## monoclinic intermetallic La3Ni4Ga2 (C2/m, No. 12)
r2SCAN results
phonon entropy Sph(50 K): 55.8 J/(mol K)
phonon entropy Sph(100 K): 153.0 J/(mol K)
phonon entropy Sph(200 K): 287.1 J/(mol K)
phonon entropy Sph(298 K): 371.7 J/(mol K)
phonon entropy Sph(600 K): 526.5 J/(mol K)
phonon entropy Sph(1000 K): 639.9 J/(mol K)

## hexagonal GaS
r²SCAN+rVV10 results
phonon entropy Sph(50 K): 5.4 J/(mol K)
phonon entropy Sph(100 K): 17.4 J/(mol K)
phonon entropy Sph(200 K): 39.8 J/(mol K)
phonon entropy Sph(298 K): 56.6 J/(mol K)
phonon entropy Sph(600 K): 89.4 J/(mol K)
phonon entropy Sph(1000 K): 114.4 J/(mol K)
measured: standard entropy 57.74 J/(mol K) (298 K)